DFT results

* SnCo₄Ag in F-43m, no. 216: HSE06 hybrid DFT (remark: doubtful) E_f -0.04 eV/atom
* Pd₆Sr₂Ge in C2/m, no. 12, (110) surface plane: r2SCAN meta-GGA surface energy σ 1.11 J/m^2
* NiFe₅B₆ in Amm2, no. 38, neutral Fe vacancy (site 1 of 3), pure-element reservoirs, 36-atom supercell: BEEF-vdW (remark: doubtful: it includes the strain energy of another functional's geometry) E_f 1.52 eV
* Rh₄MgSc₅ in P4/mmm, no. 123: r2SCAN meta-GGA modulus of elasticity in shear 48.1 GPa, tensile modulus 125 GPa, Poisson's ratio 0.30, ρ 6.12 g/cc, bulk modulus 100 GPa, A_U 0.27
* cesium hexabromouranate(IV) in Fm-3m, no. 225, Ta on the U site, sublattice concentration 1/4: HSE06 hybrid DFT (remark: doubtful: it includes the strain energy of another functional's geometry) substitution energy 0.11 eV
* SnAl₂Te in I-42d, no. 122, calculated at 300 K: r²SCAN+rVV10 cubic anharmonic force as a percentage of the harmonic force at classical thermal displacements 18, 4ph percentage of the scattering rate of heat-carrying modes 14, percent of lattice heat conduction due to interband phonon tunneling 1
* half-Heusler YPtSb(110)/cubic C(111): r²SCAN+rVV10 smallest cross-interface atomic separation 2.16 angstrom
* LaCN₂Cl in P2₁/m, no. 11, N self-interstitial, in equilibrium with the host's decomposition products: r²SCAN with HSE06 band edges (remark: further charges may be stable) defect formation energy ΔH_D,q (q = -3, E_F = E_V) 12.91 eV
* TiZnBaSe₄ in P4/nbm, no. 125, hole-type charge carriers: HSE06 + SOC thermoelectric power at 900 K and a carrier density of 1e+18 cm⁻³ 688 μV/K, thermoelectric power at 900 K and a carrier density of 1e+19 cm⁻³ 490 μV/K, thermoelectric power at 900 K and a carrier density of 1e+20 cm⁻³ 294 μV/K, thermoelectric power at 900 K and a carrier density of 1e+21 cm⁻³ 114 μV/K
* RuPtSr₂O₆ in C2/m, no. 12, calculated at 300 K: r2SCAN meta-GGA cubic anharmonic force as a percentage of the harmonic force at classical thermal displacements 17, 4ph percentage of the scattering rate of heat-carrying modes 9, percent of lattice heat conduction due to interband phonon tunneling 4
* Ga₄CdSb₄Se in R3m, no. 160, conduction electrons: r²SCAN + SOC (remark: The undoped crystal's own electrons and holes change the coefficient by 10 μV/K or more up to 10¹⁸ per cm³ at 600 K and up to 10¹⁸ at 900 K, and the second set's often at heavier doping and lower temperature too. Those values hang on the gap, and on giving electrons and holes the same relaxation time. r2SCAN usually makes a gap too narrow. HSE06 gives these bands a gap of 0.60 eV) maximum S²σ/τ at 300 K 9.0 ×10¹⁰ W/(m K² s), maximum S²σ/τ at 600 K 30 ×10¹⁰ W/(m K² s), maximum S²σ/τ at 900 K 57 ×10¹⁰ W/(m K² s)
* L21 InAu₂Sm, (111) surface plane, top layer a half-occupied layer of In, then Au: r2SCAN meta-GGA azimuthally averaged tensile surface stress 0.6 N/m
* orthorhombic lanthanum lutetium oxide, H in an interstitial position, at the defect's most favorable μ limit: r²SCAN with HSE06 band edges (remark: further charges may be stable) formation energy (E_F = E_g/2) 1.54 eV
* Ta₄MgSe₈ in P6₃/mmc, no. 194: r2SCAN meta-GGA average partial charge on magnesium by Bader partitioning 1.69 e, average partial charge on tantalum by Bader partitioning 1.53 e, average partial charge on selenium by Bader partitioning -0.98 e
* B19 PtV, uniaxial [010] strain of -1.6%: r2SCAN meta-GGA (remark: without LO-TO splitting) highest optical phonon frequency at Γ 258 cm⁻¹
* hafnium ditelluride in P6₃mc, no. 186, under 1.5 GPa: r²SCAN+D3(BJ) lowest zone-centre optic mode frequency (negative when imaginary) 20.61 cm⁻¹
* ordered Hf₀.₅Zr₀.₅Ge₂ in Amm2, no. 38: r2SCAN meta-GGA Ge 4p PDOS per atom integrated over occupied states 2.7, mean energy of the filled germanium 4p states measured from the Fermi level -3.97 eV
* Cu₂Ir₂Y₃Si₄ in Immm, no. 71: r2SCAN meta-GGA maximum ρλ over the transport axes 17.2 ×10⁻¹⁶ Ω m²
* PdCo₄S₈ in C2/m, no. 12: r2SCAN meta-GGA reflectance (λ = 450 nm) 47 %, reflectance (λ = 550 nm) 44 %, reflectance (λ = 633 nm) 45 %, reflectance (λ = 650 nm) 45 %
* In₂Ag₂SiSe₆ in Cc, no. 9: HSE06 + SOC thermopower S (undoped, best-conducting direction, 900 K) -675 μV/K, undoped Seebeck coefficient along the second-best conducting direction at 900 K -686 μV/K, intrinsic S at T = 900 K along the principal axis with the smallest σ -576 μV/K
* Hg₂Ho in P6/mmm, no. 191: r2SCAN meta-GGA Ho 5d PDOS per atom integrated over occupied states 2.5, mean energy of the filled holmium 5d states measured from the Fermi level -2.36 eV, Hg 5d PDOS per atom integrated over occupied states 9.9, mean energy of the filled mercury 5d states measured from the Fermi level -7.93 eV
* Ni₂PdMoGe₂ in P4mm, no. 99, shear strain of +1.8% between the [110] and [001] directions: r2SCAN meta-GGA calculated E_g 0.00 eV
* Sr2TeBr2 in P-3m1: r²SCAN+rVV10 ρ 4.39 g/cc, decomposition energy (negative if stable) 29 meV/atom, E_coh 4.10 eV/atom
* (SiO₂)₀.₈₁₇(Al₂O₃)₀.₁₈₃ glass: a learned potential mass density 2.309 g/cc, atomic number density 69.097 atoms/nm³, average cation coordination 4.044
* Ga₂Sc₆C in Fm-3m, no. 225, partner: GaN(10-10): r²SCAN with HSE06's edges Schottky barrier height for electrons φ_Bn at the GaN(10−10) contact, calculated with r2SCAN and HSE06 band-edge positions 1.30 eV, p-type Schottky barrier height on GaN(10−10) (r2SCAN with HSE06 band edges) 1.90 eV
* Al₁₂Si in Im-3, no. 204, (100) surface plane, top layer 4 Al, then Al₄Si: r2SCAN meta-GGA work function 4.11 eV
* hcp platinum: CHGNet 0.3.0 (machine-learned potential) bulk elastic modulus 225 GPa; vs measured: Pt (Fm-3m): bulk modulus 278 GPa (compressibility)
* AlCuSc₂ in P4/mmm, no. 123, (100) surface plane, top layer a half-occupied layer of CuAl, then 2 Sc: r2SCAN meta-GGA shift of the outer Cu atoms toward the vacuum, relative to the slab midplane -0.19 angstrom, shift of the outer Al atoms toward the vacuum, relative to the slab midplane -0.39 angstrom
* CaBiCuSe3 in P21/m: r²SCAN+rVV10 bulk elastic modulus 52 GPa
* Cs4SrCa3Br12 in Im-3m: r²SCAN+rVV10 CBM effective mass 0.36 m₀
* Ge₄₉Te₃₂Se₁₉ glass: r²SCAN with HSE06's shift (remark: a learned potential made the glass; this method failed a lab check: Tauc gap, between like materials) calculated band gap energy by the Tauc method 0.475 eV
* (NH₄)₂Mn(H₂P₂O₇)₂·2H₂O in P-1, no. 2: r²SCAN + SOC spin contribution to the magnetization 0.16 T